DFT results

crystal & symmetry & functional & result \\
\hline
calcium iridium oxide (Ca$_3$IrO$_6$) & P2$_1$/c & r2SCAN & volume of the unit cell 255.2 Å³; number of formula units Z 2; volume per atom 12.76 Å³ \\
3R-WS2 & R3m & rev-vdW-DF2 & cell volume V (hexagonal axes) 161.6 Å³; number of formula units Z 3 \\
SrCa3Cl8 & Pm-3m & PET-OMat-S (machine-learned potential) & unit cell volume (12 atoms) 317.7 Å³; volume per atom 26.47 Å³ \\
AlBN$_2$ & P3m1 & PET-OMAD-S (machine-learned potential) & unit-cell volume 32.88 Å³; number of atoms in the cell 4 \\
Zr-Co-Zn-In compound ZrCoZnIn & F$\bar{4}$3m & PBEsol & conventional cell volume 253.3 Å³; number of formula units Z 4 \\
potassium lanthanum silver telluride (KLa$_2$AgTe$_4$) & P2$_1$/c & r²SCAN+rVV10 & volume of the conventional unit cell (Z = 4) 1150 Å³ \\
LiSb3O4Cl2 & Amm2 & r2SCAN & volume of the unit cell (Z = 2) 330.8 Å³ \\
Al1 Ga3 Nb1 Zr1 & R3m, rhombohedral & SCAN+rVV10 & unit cell volume (hexagonal axes) 286.7 Å³; number of atoms in the cell 18 \\
Sc-Hf-Zn-In compound ScHfZnIn & P4mm & r2SCAN & volume of the conventional unit cell (Z = 1) 79.44 Å³ \\
Sc6Al2O & Fm-3m & WC & unit cell volume (36 atoms) 669.7 Å³; volume per atom 18.60 Å³ \\
WMoS$_2$Te$_2$ & P3m1 & PET-MAD-S 1.6+D3(BJ) (machine-learned potential) & cell volume 126.8 Å³; number of formula units Z 1 \\
FeTc2O4 & Imm2 & r2SCAN & unit cell volume 311.9 Å³; number of atoms in the cell 28 \\
cesium cadmium mercury bromide (Cs$_2$CdHgBr$_6$) & P$\bar{3}$m1 & PBEsol & unit cell volume 341.3 Å³; number of formula units Z 1 \\
orthorhombic BaF$_2$ & Pnma & PBE & unit cell volume 229.1 Å³; number of atoms in the cell 12 \\
rock salt CaO & Fm$\bar{3}$m & r2SCAN & cell volume V (Z = 4) 110.0 Å³ \\
TiNiAl4 & P-1 & PBEsol & unit cell volume (24 atoms) 360.6 Å³ \\
Ti$_3$F$_6$Br$_4$Cl$_2$ & C2/m & r²SCAN+D3(BJ)-ATM & conventional cell volume 715.6 Å³; number of formula units Z 2; volume per atom 23.85 Å³ \\
In$_3$AlN$_3$Sb & Cm & HSE12s+SOC & unit cell volume (Z = 2) 277.8 Å³; volume per atom 17.36 Å³ \\
Li2MgTl & F-43m & r2SCAN & unit cell volume (Z = 4) 313.4 Å³ \\
NaCaBN2 & I-4m2 & LDA & volume of the unit cell (Z = 2) 169.1 Å³ \\
1T-TiSe$_2$ & P$\bar{3}$m1 & r²SCAN+rVV10 & unit cell volume (3 atoms) 66.10 Å³ \\
Ti-Ta-Ru compound TiTa$_3$Ru$_4$ & Cmmm & LDA & volume of the unit cell 237.2 Å³; number of formula units Z 2 \\
CrSbF$_8$ & C2/c & r²SCAN+U & unit cell volume 655.6 Å³; number of atoms in the cell 40 \\
Ta-Nb-Sn compound Ta$_5$Nb$_4$Sn$_2$ & P$\bar{1}$ & r2SCAN & conventional cell volume 206.2 Å³; number of formula units Z 1 \\
W-Ta compound W$_2$Ta$_3$ & C2/m & PBEsol & volume of the unit cell (10 atoms) 167.2 Å³; volume per atom 16.72 Å³ \\
potassium zinc aluminum arsenide (KZnAlAs$_2$) & P3m1 & r²SCAN+rVV10 & unit cell volume 117.2 Å³; number of atoms in the cell 5 \\
rock salt BaO & - & r2SCAN & cell volume V (8 atoms) 170.2 Å³ \\
Ge$_3$Si & P$\bar{3}$m1 & PBEsol & cell volume V 175.9 Å³; number of formula units Z 2; volume per atom 21.99 Å³ \\
rubidium copper antimonide (Rb$_3$Cu$_3$Sb$_2$) & R$\bar{3}$m & HSE06 & volume of the unit cell (hexagonal axes, Z = 3) 772.3 Å³; volume per atom 32.18 Å³ \\
gallium telluride (Ga$_2$Te$_3$) & Cc & PBEsol & unit-cell volume (Z = 4) 610.6 Å³ \\
Mo-Al compound MoAl & Cmmm & revTPSS & cell volume V (Z = 2) 60.23 Å³ \\
Sb3TeSe6 & P21/m & r²SCAN+rVV10 & unit cell volume 589.2 Å³; number of atoms in the cell 20 \\